formula; space group; method; remark; result
HfTi2SrO6; R32, rhombohedral; AM05; another spin order may be lower; total spin moment 1.39 μB per formula unit
Ba4Ge4H; P21/m, monoclinic; r2SCAN+rVV10; -; net moment 0.00 μB/formula unit
VMgLiO4; Cmcm, orthorhombic; r2SCAN+rVV10; -; net magnetic moment 0.00 μB/formula unit
In2BiO3F3; P2/c, monoclinic; r2SCAN+rVV10; -; net magnetisation 0.00 μB per formula unit
manganese sulfide (MnS); Cmc21, orthorhombic; LAK; -; total magnetic moment per formula unit 0.00 μB
Mn2Cd2SeTe3; P3m1, trigonal; PBEsol+SOC; not the ground state; net magnetisation 10.00 μB per formula unit
FeCaO2Cl; C2/m, monoclinic; HSE06 hybrid DFT; not the ground state; magnetic moment 5.0 μB per formula unit
RhLiH3; Pm-3m, cubic; GGA-PBEsol; -; magnetic moment per formula unit 0.00 μB
Re2Ta3C3; I4/mmm, tetragonal; r2SCAN meta-GGA; -; magnetic moment 0.00 μB per formula unit
cubic perovskite lanthanum cobaltite; -; GGA-PBE; "doubtful; other calculations of this phase find no net moment"; net magnetisation 1.58 μB per formula unit
Ir3RhSr2As4; P-4m2, tetragonal; r2SCAN meta-GGA; -; total magnetic moment per formula unit 0.35 μB
WVSi2; P21/m, monoclinic; r2SCAN meta-GGA; -; total spin moment 0.00 μB/formula unit